DFT results

wurtzite GaN, beryllium-for-gallium substitution adjacent to a cadmium-for-gallium substitution | HSE06 (remark: the host may rearrange around Be_Ga–Cd_Ga(+1)) | net spin moment (charge +1) 1 μB